Na2MnCr2Se6 (C2/m, #12) by r2SCAN meta-GGA → one-dimensional rms displacement of Na atoms at 0 K 0.075 Å, one-dimensional rms displacement of Mn atoms at 0 K 0.043 Å, one-dimensional rms displacement of Cr atoms at 0 K 0.043 Å, one-dimensional rms displacement of Se atoms at 0 K 0.042 Å
Ba4Te3Se (Pmmm), at 300 K by r2SCAN+rVV10 → lattice heat conductivity 4.4 W m-1 K-1, monoisotopic lattice thermal conductivity 4.4 W m-1 K-1, κL at 100 nm grain size 3.1 W m-1 K-1, thermal diffusivity due to phonons 4.4 mm²/s, volumetric specific heat at constant volume 0.99 MJ/(m³ K), Cv-weighted anharmonic phonon linewidth as % of frequency 1.3
FeNi6Pt12 (R-3, #148) by r2SCAN meta-GGA → net spin moment 0.6 μB/atom
Y3Pd2 (P4/mbm, #127) by SevenNet-l3i5 (machine-learned potential) → lowest zone-center optical phonon frequency (negative if imaginary) 52.08 cm^-1
Ca3Ni4Si2 (C2/m) by r2SCAN meta-GGA → average net Bader charge per Ca atom 1.33 e, average net Bader charge per Ni atom -0.81 e, average net Bader charge per Si atom -0.38 e
TiSnTaS6 (R3, #146), under biaxial strain of +0.8% in the (0001) plane by r2SCAN+D3(BJ) → average volume per atom 21 Å^3/atom
SiO2 (I-42d, #122) by r2SCAN meta-GGA → net spin moment 0.0 μB/atom
Cs2SeF2Cl4 (I4/mmm, #139), +0.75% axial strain in the [110] direction by HSE06 hybrid DFT → lowest zone-center optical phonon frequency (negative if imaginary) -28.92 cm^-1
Ru3ZnAl4 (P4/mmm, #123) by r2SCAN meta-GGA → size of the Al NMR quadrupolar coupling CQ 4.12 MHz, max. NQR freq. (Al) 1.19 MHz
YZrIn (P63/mmc) by MS1 → average volume per atom 25 Å^3/atom
CaPt4In6 (I-42m, #121) by r2SCAN meta-GGA → bare conduction-electron plasma energy Ep 2.83 eV, lowest plasmon energy ħω_pl 11.56 eV, solar absorptance at zero transmittance 51 %, fraction of daylight transmitted by a 10-nm-thick film 18 %, bandwidth of hyperbolic dispersion 0.00 eV, average interband ε₂ between 800 and 2500 nm 13
pyrite-type IrO2 by r2SCAN meta-GGA → largest local moment 0.28 μB, magnetisation μ0M 0.25 T, abs(P(EF)) 22 %, FM stabilisation energy against the most favourable competing order 12 meV per magnetic atom
P2Te3O11 (P21/c) by r2SCAN meta-GGA → bulk modulus 37 GPa
AuSn4As2 (P-1, #2) by r2SCAN+rVV10 → n(Au 5d) per atom summed over filled states 9.6, DOS-weighted average of E − EF over occupied Au 5d states -5.13 eV, n(Sn 5s) per atom summed over filled states 1.6, DOS-weighted average of E − EF over occupied Sn 5s states -6.85 eV, n(Sn 5p) per atom summed over filled states 2.3, DOS-weighted average of E − EF over occupied Sn 5p states -3.56 eV
Hf4TiRh5 (P4/mmm) by r2SCAN meta-GGA → average atomic basin volume of hafnium from Bader analysis 13.2 Å^3, average atomic basin volume of titanium from Bader analysis 9.8 Å^3, average atomic basin volume of rhodium from Bader analysis 20.9 Å^3
Mg2YIn3 (Cmmm, #65) by r2SCAN meta-GGA → average volume per atom 24 Å^3/atom
PbFeO(BO3) (Pnma, #62) by revPBE → rigidity modulus μ of the isotropic aggregate 24.1 GPa, isotropic Young's modulus 60.7 GPa, ν_iso 0.259, elastic constant C11 32.1 GPa, elastic constant C12 27.0 GPa, elastic constant C13 40.7 GPa
ZnAuO2 (P-1, #2) by r2SCAN meta-GGA → electron density-of-states effective mass 0.88 m₀, NC (300 K) 2.1e+19 per cm³, energy separation to the next conduction band 2.19 eV, hole effective mass 0.75 m₀, hole DOS mass mdh 1.2 m₀, valence-band effective DOS at 300 K 3.4e+19 per cm³
SmAg2In (Fm-3m) by r2SCAN meta-GGA → average on-site harmonic force constant for samarium 113 N/m, average on-site harmonic force constant for silver 49 N/m, average on-site harmonic force constant for indium 67 N/m
β-Si3N4, C(Si)–O(i) complex by HSE06 hybrid DFT (remark: C_Si–O_i(0) can rearrange into a lower defect; C_Si–O_i can rearrange into a lower defect) → pairing energy (neutral pair from neutral constituents, energy cost of separating the pair) 1.55 eV
Ca12Zn6In (Im-3, #204) by r2SCAN meta-GGA → average volume per atom 30 Å^3/atom
non-crystalline Zr0.67Ti0.21Hf0.12O2 by r2SCAN+rVV10 (remark: a learned potential made the glass; this method failed its lab check; its conductivities tend to be low) → Allen-Feldman thermal conductivity at 100 K 0.472 W m-1 K-1, Allen-Feldman thermal conductivity at 150 K 0.684 W m-1 K-1, Allen-Feldman thermal conductivity at 200 K 0.838 W m-1 K-1, Allen-Feldman thermal conductivity at 250 K 0.948 W m-1 K-1, Allen-Feldman thermal conductivity at 400 K 1.12 W m-1 K-1, Allen-Feldman thermal conductivity at 500 K 1.17 W m-1 K-1
ordered Ta0.5Nb0.5Fe (Fm-3m, #225) by r2SCAN meta-GGA → elastic constant C11 301 GPa, elastic constant C12 139 GPa, elastic constant C44 66.6 GPa
1T-GeS2 by full matrix elements in PBEsol, on HSE06's bands → electron mobility μe (full matrix elements) 79 cm²/(V s)
DyPtSn (P-62m, #189) by r2SCAN meta-GGA → n(Sn 5p) per atom summed over filled states 2.9, DOS-weighted average of E − EF over occupied Sn 5p states -3.31 eV
Y4RuIr (C2/c, #15) by r2SCAN meta-GGA → average net Bader charge per Y atom 1.34 e, average net Bader charge per Ru atom -2.33 e, average net Bader charge per Ir atom -3.03 e
α-Al (100)/orthorhombic Cu3Sn (001) interface by r2SCAN+rVV10 → work of separation W_sep 1.79 J m⁻², shortest distance across the interface 2.54 Å, junction contact potential -0.324 eV
P-4m2 InGaAs2(001) [zincblende (100)] on F-43m InP(100), fit 2 by HSE06 hybrid DFT (remark: not checked against measurements) → VBO (InGaAs2 − InP) 0.46 eV, CBO (InGaAs2 − InP) -0.34 eV
Mg3Ag7Ga2 (I4/mmm) by r2SCAN meta-GGA → imaginary part of the interband dielectric function at 3 eV 8.2, imaginary part of the interband dielectric function at 5 eV 2.8
Ag2ZrF6 (P42/mnm), (101) surface, ending in AgF over F by r2SCAN meta-GGA → tensile surface stress τ averaged over in-plane directions -0.1 N/m
Cr3NiSb4 (P-3m1, #164) by r2SCAN meta-GGA → bare conduction-electron plasma energy Ep 3.37 eV, smallest principal Drude plasma energy ħω_p 2.74 eV, lowest plasmon energy ħω_pl 16.69 eV, solar absorptance at zero transmittance 47 %, fraction of daylight transmitted by a 10-nm-thick film 25 %, bandwidth of hyperbolic dispersion 0.00 eV
SrMg9Al2 (I41/amd), (101) surface, ending in Sr over 2 Mg by r2SCAN meta-GGA → vacuum work function 3.2 eV